At the r²SCAN level, hexagonal Rh$_4$SbTe$_3$ (No. 194) shows a magnetic moment of 0.00 μB per formula unit.